Crystal & Symmetry & Method & Total energy with respect to the Fm$\bar{3}$m-ordered phase [meV atom⁻¹] \\
\hline
FeCo$_{2}$Si & P4/mmm, #123 & SevenNet-l3i5 (machine-learned potential) & -7.600 \\